DFT results

compound	symmetry	case	method	mean isomer shift against Ir metal [mm/s]
Ca2RhIr3Si4	P-4m2	193Ir Mössbauer spectrum	DFT (r2SCAN)	1.09
CaBe2Ge2-type Ir2HoSi2	-	193Ir Mössbauer resonance	DFT (r2SCAN)	0.75